DFT results

HfZrO4 (space group Pc), Ga on Hf's site next to Y on Zr's site, an ordered alloy | r2SCAN meta-GGA | metastable transition level ε(0/−) measured from the VBM 0.62 eV | metastable transition level ε(−/2−) measured from the VBM 0.44 eV
ferroelectric orthorhombic hafnia, vacancy–zirconium defect pair (V_Hf–Zr_Hf) | r2SCAN meta-GGA (remark: Zr_Hf–v_Hf can rearrange into a lower defect) | metastable transition level ε(2−/3−) measured from the VBM 1.17 eV
h-BN (space group P63/mmc), Mg on B's site next to Mg on B's site | HSE06 hybrid DFT (remark: Mg_B–Mg_B can rearrange into a lower defect) | metastable transition level ε(0/−) measured from the VBM 3.06 eV | metastable transition level ε(0/−) measured down from the CBM 2.50 eV | metastable transition level ε(−/2−) measured from the VBM 2.94 eV | metastable transition level ε(−/2−) measured down from the CBM 2.61 eV
β-gallium(III) oxide (space group C2/m, No. 12), oxygen–tin defect pair (O_i–Sn_Ga) | r2SCAN meta-GGA | metastable transition level ε(0/−) measured from the VBM 1.68 eV
monoclinic zirconium dioxide, strontium–silicon defect pair (Sr_Zr–Si_Zr) | HSE06 hybrid DFT (remark: the host may rearrange around Si_Zr–Sr_Zr(0); a level of Si_Zr–Sr_Zr may be missing) | metastable transition level ε(0/−) measured from the VBM 1.86 eV | metastable transition level ε(0/−) measured down from the CBM 3.35 eV
hexagonal La2O3 (space group P-3m1), N on O's site next to Zr on La's site | HSE06 hybrid DFT | metastable transition level ε(4+/3+) measured from the VBM 1.57 eV | metastable transition level ε(4+/3+) measured down from the CBM 3.74 eV | metastable transition level ε(3+/2+) measured from the VBM 2.09 eV | metastable transition level ε(3+/2+) measured down from the CBM 3.22 eV | metastable transition level ε(2+/+) measured from the VBM 2.22 eV | metastable transition level ε(2+/+) measured down from the CBM 3.08 eV
wurtzite gallium(III) nitride (space group P63mc, No. 186), gallium–indium defect pair (Ga_i–In_Ga) | r2SCAN meta-GGA | metastable transition level ε(3+/2+) measured from the VBM 1.38 eV | metastable transition level ε(2+/+) measured from the VBM 1.48 eV